Simulation summary

Task: estimate the r²SCAN+rVV10 result for AgSbTe (Pnma).
Answer: cell volume V 392.4 Å³ and number of formula units Z 4

Task: estimate the r²SCAN result for ScMgZr2 (P3m1).
Answer: cell volume V (Z = 1) 95.24 Å³ and volume per atom 23.81 Å³

Q: What does PBE give for HfW3Mo2N6 (C2/m)?
A: The cell volume V (Z = 2) is 250.4 Å³.

Task: estimate the MACE-MPA-0 (machine-learned potential) result for monoclinic Pt2CoNi3Cu6 (Cm).
Answer: cell volume V (Z = 2) 297.8 Å³